When MnNb2 (space group Cmmm, No. 65) is calculated with r2SCAN meta-GGA (remark: the magnetic order is undecided), the net magnetic moment per formula unit is 0.37 μB.

When ferberite (WFeO4) is calculated with MVS (remark: other calculations of this phase find no net moment), the net magnetic moment per formula unit is 4.00 μB.

When LiCoS2 (space group P-3m1) is calculated with DFT (PBE), the net magnetic moment per formula unit is 0.00 μB.

When K5AuAs2 (space group P63/mmc) is calculated with DFT (PBE), the net magnetic moment per formula unit is 0.00 μB.

We ran r2SCAN meta-GGA on CrLu3Pr3SbTe (space group P-6, No. 174) (remark: 4f moments left out) and found that its net magnetic moment per formula unit is 0.00 μB.

When CoLaH3 (space group Pm-3m, No. 221) is calculated with r2SCAN meta-GGA, the net magnetic moment per formula unit is 0.00 μB.

When CaTi2O9P2 (space group Pnma, No. 62) is calculated with r2SCAN+U, the net magnetic moment per formula unit is 2.00 μB.

When WBe3N4 (space group P6_3mc, No. 186) is calculated with r2SCAN meta-GGA, the net magnetic moment per formula unit is 0.00 μB.

We ran revPBE on MnNaAs (space group P4/nmm, No. 129) and found that its net magnetic moment per formula unit is 0.00 μB.

When Al3Ir2Fe (space group P4/mmm, No. 123) is calculated with HSE06 hybrid DFT, the net magnetic moment per formula unit is 0.07 μB.

When RuLiNa4O4 (space group C2, No. 5) is calculated with r2SCAN meta-GGA (remark: another spin order may be lower), the net magnetic moment per formula unit is 3.0 μB.

We ran r2SCAN meta-GGA on PdNb2Ta2 (space group Fmmm, No. 69) and found that its net magnetic moment per formula unit is 0.00 μB.

When ScLaGe (space group Pnma, No. 62) is calculated with r2SCAN meta-GGA, the net magnetic moment per formula unit is 1.8 μB.

We ran DFT (PBEsol) on Ni5Si (space group Cmmm) and found that its net magnetic moment per formula unit is 0.56 μB.

When CrGeO4 (space group P-42_1m, No. 113) is calculated with TASK (remark: another spin order may be lower), the net magnetic moment per formula unit is 2.00 μB.

When tetragonal Be12Ti is calculated with AM05, the net magnetic moment per formula unit is 0.00 μB.

We ran r2SCAN meta-GGA on NiMnSc6 (space group P2_1/m, No. 11) (remark: the magnetic order is undecided) and found that its net magnetic moment per formula unit is 1.22 μB.

When Bi2O2Se (space group I4/mmm, No. 139) is calculated with HSE06 hybrid DFT, the net magnetic moment per formula unit is 0.00 μB.

When GaIr2B2 (space group I4/mmm, No. 139) is calculated with r2SCAN meta-GGA, the net magnetic moment per formula unit is 0.00 μB.

We ran r2SCAN+rVV10 on TiP3N6 (space group P1, No. 1) and found that its net magnetic moment per formula unit is 1.0 μB.

When V2CuBaNa2O8 (space group C2/c, No. 15) is calculated with r2SCAN meta-GGA, the net magnetic moment per formula unit is 0.00 μB.

When NiCs2Te3 (space group P2_1/m, No. 11) is calculated with r2SCAN+rVV10, the net magnetic moment per formula unit is 0.00 μB.

We ran r2SCAN meta-GGA on TaInSe2 (space group P-6m2, No. 187) and found that its net magnetic moment per formula unit is 0.00 μB.

We ran r2SCAN meta-GGA on SnAl2Fe3 (space group P-3m1, No. 164) (remark: another spin order may be lower) and found that its net magnetic moment per formula unit is 5.97 μB.

We ran WC on SrRuO3 (space group I4/mcm) and found that its net magnetic moment per formula unit is 1.59 μB.

When BiPd2Tb5 (space group I4/mcm, No. 140) is calculated with r2SCAN meta-GGA (remark: 4f moments left out), the net magnetic moment per formula unit is 0.00 μB.

We ran r2SCAN+U on Mo5SnO8 (space group P2_1/c, No. 14) (remark: the magnetic order is undecided) and found that its net magnetic moment per formula unit is 0.00 μB.

We ran DFT (PBE) on C15 ZrCo2 (space group Fd-3m) and found that its net magnetic moment per formula unit is 0.28 μB.

When Be4CdTe5 (space group Pmn2_1, No. 31) is calculated with r2SCAN+rVV10, the net magnetic moment per formula unit is 0.00 μB.

We ran HSE06 hybrid DFT on CaMnTc2O6 (space group R3) and found that its net magnetic moment per formula unit is 5.0 μB.

When YRbO2 (space group R-3m, No. 166) is calculated with r2SCAN meta-GGA, the net magnetic moment per formula unit is 0.00 μB.

We ran r2SCAN+U on Rh4MnCu3O9 (space group P-6m2, No. 187) (remark: the magnetic order is undecided) and found that its net magnetic moment per formula unit is 0.00 μB.